First-principles data

- SrTiO3/LaAl0.5Sc0.5O3 on LaAl0.5Sc0.5O3(001): a dielectric-dependent hybrid+SOC (remark: this method failed a lab check: barrier for electrons) electron barrier from the first layer into the second 2.599 eV
- Rb3MnF7 (P4/mbm): r2SCAN+U mean electron mass 26.00 m_e
- La2Pt6BSb (Cm), Mössbauer hyperfine parameters of 121Sb: r2SCAN isomer shift against InSb (Sb) 3.02 mm/s, quadrupole coupling (Sb) 1.49 mm/s, field gradient Vzz (Sb) -3.39 ×10²¹ V/m², field gradient's asymmetry (Sb) 0.29
- Sc3AgGa2 (P-3m1), (01-13) surface plane: r2SCAN surface energy 1.36 J/m2
- K2U3O8(IO3)4 (P-1), (001) surface plane, terminated by OI (out of O3I), with 2 O (out of O3I) and I beneath: r2SCAN tensile surface stress averaged over directions -0.1 N/m
- La8IrZn2 (C2/m): r2SCAN plasma frequency 2.25 eV, rms Fermi velocity 2.72 ×10⁵ m/s, resistivity times mean free path 28.4 ×10⁻¹⁶ Ω m², lowest plasma frequency 1.91 eV, highest plasma frequency 2.60 eV, resistivity times mean free path along best axis 21.6 ×10⁻¹⁶ Ω m²
- SnW2Se8 (P-3m1): vdW-DF density of states within about 0.4 eV of the Fermi level 0.610 states/eV per atom
- HfNbMn3Zn (P63mc), (0001) surface: r2SCAN surface energy 2.37 J/m2
- niobium diselenide (NbSe2) (R-3m): r2SCAN+rVV10 calculated layer band gap 0.00 eV
- K4W2OCl10 (I4/mmm): r2SCAN+U+rVV10 shifted to the HSE06 gap refractive index at 589 nm (across c) 1.80, refractive index at 589 nm (along c) 1.22
- α-SnO (P4/nmm), Fe substituting for Sn, 1 in 16: LDA density of states within about 0.4 eV of the Fermi level 0.132 states/eV per atom, spin polarisation near the Fermi level -56.38 %, net spin moment of the cell 4.003 μB, largest spin moment on one atom 3.405 μB
- Nd2O2(O2) (C2/m): r2SCAN highest phonon frequency 864 cm-1, mean phonon frequency 311 cm-1, Debye temperature of the mean phonon frequency 597 K, widest phonon gap 302 cm-1, zero point energy 57.9 meV/atom, isochoric specific heat at 298 K 0.345 J/(g K)
- CuBe2GaS4 (I-42m), at 600 K: r2SCAN median free path (heat carriers) 66 nm, median speed (heat carriers) 3.2 km/s, median lifetime (heat carriers) 21 ps
- Rh2Si–Si(111) interface, with N segregated at the interface: r2SCAN with HSE06 band edges (remark: this method failed its lab check) electron barrier 0.74 eV, hole barrier 0.38 eV
- amorphous Mg0.8Ta0.2O1.3 on Si: dielectric-dependent PBE0 (remark: a learned potential made the glass; this method failed its lab check) calculated insulator gap 6.137 eV
- CsTlGeBr2Cl2 (I4mm): r2SCAN+rVV10 shifted to the HSE06 gap calculated onset above band gap 0.01 eV, onset of direct absorption at 10 per μm 2.46 eV, direct absorption at 589 nm 0.00 per μm, efficiency of an ideal solar cell 0.5 μm thick by direct absorption 19.0 %